S6 Te2 V3 W1 (space group P3m1, trigonal) | rVV10 | lowest q = 0 optical phonon frequency ν_opt (minus sign if imaginary) 14.63 cm⁻¹
zinc-blende SiGe (space group F-43m), Sn on Ge's site next to Sn on Ge's site, an ordered alloy | HSE06 (remark: Sn_Ge–Sn_Ge(0) can rearrange into a lower defect; shallow levels aren't counted) | energetically favoured charge state throughout the gap 0 e
Cr2 Cs1 Fe1 O8 (space group P-3, trigonal) | r2SCAN+U | in-plane electron effective mass m*_ab 2.0 m_e
Ir1 K7 O24 Sm1 Ta7 (space group P1, triclinic) | r2SCANh | atomic volume 13.6 Å³/atom
Cd3 La1 Rh1 (space group P2_1/m, monoclinic) | r²SCAN | formation enthalpy -0.45 eV atom⁻¹
Ag2 B1 Ga1 O4 (space group I-4, tetragonal) | strained cells' stresses (r2SCAN) | longitudinal elastic modulus (AMSET input) 197 GPa
Bi2 Ge1 Hg1 (space group I-42d, tetragonal), +1.6% uniaxial strain parallel to [110] | mBEEF | near-Fermi-level density of states (DOS, window half-width ≈ 0.2 eV) 0.180 states/eV per atom
monoclinic zirconium dioxide (space group P2_1/c, monoclinic), Mg-for-Zr substitution (Mg_Zr) | r²SCAN | metastable charge-state transition level (-/0) referenced to the VBM 0.77 eV | metastable charge-state transition level (2-/-) referenced to the VBM 0.36 eV
ZrNi4Ag (space group F-43m), +2.4% biaxial strain in the (001) plane | MN12-SX | near-Fermi-level density of states (DOS, window half-width ≈ 0.2 eV) 0.326 states/eV per atom
As1 O6 Sb1 Sr1 (space group P312, trigonal), neutral H interstitial defect (H_i), calculated in a cell of 27 atoms | DD-r2SCANH (remark: doubtful) | calculated maximum gap around the Fermi energy 3.069 eV
P1 Pt5 Zn1 (space group P4/mmm, tetragonal) | r²SCAN | imaginary part of the interband dielectric function at 3 eV 14 | imaginary part of the interband dielectric function at 5 eV 6.4
YCrSe3 (space group Pnma) | r²SCAN | molecular-field ordering temperature 247 K | paramagnetic Curie temperature θ_p 247 K | energy span of the magnon dispersion 69 meV
Al2 As5 Cu1 Si2 (space group P1, triclinic) | r²SCAN | formation enthalpy -0.31 eV atom⁻¹
N3 Sc2 Ti2 (201) (space group C2/m, monoclinic) | r²SCAN | specific surface energy 2.04 J/m^2
Au1 O1 S1 Y1 (space group P222_1, orthorhombic) | r²SCAN | hydrostatic pressure coefficient of the energy gap -5.0 meV/GPa | calculated V(dE_g/dV) 0.34 eV | calculated direct band gap deformation potential ∂E_g,dir/∂ln V 1.74 eV | bulk modulus (K) 68.0 GPa
wurtzite beryllia | r²SCAN | thermal pressure coefficient along the a axis at 300 K 3.2 MPa/K | thermal pressure coefficient along the b axis at 300 K 3.2 MPa/K | thermal pressure coefficient along the c axis at 300 K 2.9 MPa/K